Calculated properties

rhombohedral strontium gallium arsenide SrGa2As2 (No. 166) by SevenNet-l3i5 (machine-learned potential) → arithmetic mean of the Voigt and Reuss shear moduli 23.33 GPa, VRH-averaged elastic modulus E 59.77 GPa, elastic stiffness coefficient c11 81.54 GPa, elastic stiffness coefficient c12 26.72 GPa, elastic stiffness coefficient c13 29.48 GPa, elastic stiffness coefficient c33 74.51 GPa